Calculated properties

| Compound | Space group | Theory | Result |
|---|---|---|---|
| Th3CeBa4As8 | R-3m | r²SCAN+rVV10 | mean Bader charge (Ba) 1.32 e; mean Bader charge (Ce) 1.69 e; mean Bader charge (Th) 2.02 e; mean Bader charge (As) -1.63 e |
| In3BiSe6 | P21/m | r²SCAN+rVV10 | mean Bader charge (Bi) 1.16 e; mean Bader charge (In) 1.19 e; mean Bader charge (Se) -0.79 e |
| Zn2Au4Sr3 | C2/m | r2SCAN meta-GGA | mean Bader charge (Sr) 1.41 e; mean Bader charge (Au) -1.10 e; mean Bader charge (Zn) 0.09 e |
| FeMnNbGe | F-43m | r2SCAN meta-GGA | mean Bader charge (Nb) 0.73 e; mean Bader charge (Mn) 0.03 e; mean Bader charge (Fe) -0.15 e; mean Bader charge (Ge) -0.61 e |
| CoMg2Br6 | P-31m | r²SCAN+U+rVV10 | mean Bader charge (Mg) 1.71 e; mean Bader charge (Co) 1.14 e; mean Bader charge (Br) -0.76 e |
| C15H14BrNO3 | P-1 | r²SCAN+rVV10 | mean Bader charge (C) 0.26 e; mean Bader charge (H) 0.06 e; mean Bader charge (O) -1.16 e; mean Bader charge (N) -1.29 e; mean Bader charge (Br) -0.07 e |
| Pt3RuNi4 | C2/m | r2SCAN meta-GGA | mean Bader charge (Ni) 0.33 e; mean Bader charge (Ru) 0.19 e; mean Bader charge (Pt) -0.51 e |
| Ag2Mg3Y | C2/m | r2SCAN meta-GGA | mean Bader charge (Y) 1.57 e; mean Bader charge (Mg) 1.24 e; mean Bader charge (Ag) -2.65 e |